crystal & symmetry & theory & result \\
\hline
orthorhombic ZnCdBa & #62 & r²SCAN & cell volume V (Z = 4) 345.6 Å³ \\
triclinic HfSbSiSe6 & #2 & r2SCAN+rVV10 & unit cell volume 988.9 Å³; number of atoms in the cell 36 \\
rhombohedral LaLi5NaSb3 & #160 & r2SCAN+rVV10 & volume of the conventional unit cell (hexagonal axes) 647.4 Å³; number of atoms in the cell 30 \\
VSnS3Se & Pm & r2SCAN+rVV10 & cell volume 129.7 Å³; number of formula units Z 1 \\
perovskite SnCaO3 & - & vdW-DF-cx & unit cell volume 248.2 Å³; number of formula units Z 4; volume per atom 12.41 Å³ \\
tetragonal TlGaSrS4 & #125 & HSE06 & conventional cell volume 352.5 Å³; number of formula units Z 2 \\
orthorhombic HfSi & #65 & r²SCAN & unit-cell volume (4 atoms) 69.89 Å³ \\
orthorhombic Si2ON2 & #41 & r²SCAN & cell volume (20 atoms) 228.6 Å³; volume per atom 11.43 Å³ \\
Ge & - & LDA & cell volume 182.4 Å³; number of atoms in the cell 8 \\
pyrite-type RuS2 & - & PET-OMat-S (machine-learned potential) & unit cell volume 180.3 Å³; number of atoms in the cell 12 \\
monoclinic Sn2UNa3Se6 & #12 & r2SCAN+rVV10 & volume of the unit cell 625.2 Å³; number of formula units Z 2; volume per atom 26.05 Å³ \\
hexagonal Ga9Co2Sr & #191 & PBE & volume of the unit cell (12 atoms) 213.4 Å³ \\
monoclinic BeLaN2 & #12 & r²SCAN & volume of the unit cell 209.8 Å³; number of formula units Z 4 \\
WRh3 & P63/mmc & PBEsol & volume of the unit cell (8 atoms) 110.9 Å³ \\
monoclinic AsTaO4 & #7 & PBEsol & cell volume (12 atoms) 152.6 Å³ \\
tetragonal AlReMo2Si5 & #107 & r²SCAN & volume of the unit cell (Z = 2) 241.2 Å³ \\
Fe2Co2Al & I4/mmm & r²SCAN & unit cell volume 458.0 Å³; number of formula units Z 8 \\
CaMg3O4 & Pm-3m & MACE-MPA-0 (machine-learned potential) & unit cell volume 87.71 Å³; number of formula units Z 1 \\
monoclinic AgPd2Eu2 & #15 & r²SCAN & unit cell volume (Z = 4) 459.0 Å³ \\
rhombohedral SnIn2ZnO6 & #146 & r2SCAN+rVV10 & unit cell volume (hexagonal axes) 358.2 Å³; number of formula units Z 3; volume per atom 11.94 Å³ \\
orthorhombic CaZrP2O8 & #62 & r²SCAN & conventional cell volume (48 atoms) 613.0 Å³ \\
hexagonal Pb3LiSiS4Br3 & #173 & HSE06 & volume of the unit cell 638.2 Å³; number of atoms in the cell 24 \\
Fr2Li3Br5 & C2/m & SOGGA & unit cell volume (20 atoms) 614.6 Å³; volume per atom 30.73 Å³ \\
monoclinic Ag7Au3 & #12 & PET-OMAD-S (machine-learned potential) & unit cell volume 333.6 Å³; number of atoms in the cell 20 \\